r2SCAN+U predicts that Ba2Mn3O8 [No. 12] has a Neel temperature of 19 K, a mean field temperature of 44 K, a Curie Weiss temperature of -16 K, a magnon bandwidth of 11 meV and a fastest magnon speed of 2.7 km/s. Measurements on CrPS4 (C2/m) find a Néel temperature of 36 K (bulk, A-type, approximate). r2SCAN+rVV10 predicts that chromium thiophosphate [No. 12] has a Neel temperature of 35 K, a mean field temperature of 107 K, a Curie Weiss temperature of 107 K and a magnon bandwidth of 40 meV. r²SCAN predicts that scheelite-type CsRuO4 [I41/a] has a Neel temperature of 3.4 K, a mean field temperature of 6.7 K and a Curie Weiss temperature of -5.8 K. r²SCAN predicts that Sr4Co3C5 [P-1] has a Neel temperature of 186 K, a mean field temperature of 788 K, a Curie Weiss temperature of 200 K, a magnon bandwidth of 577 meV, a fastest magnon speed of 45 km/s and a slowest magnon speed of 13 km/s.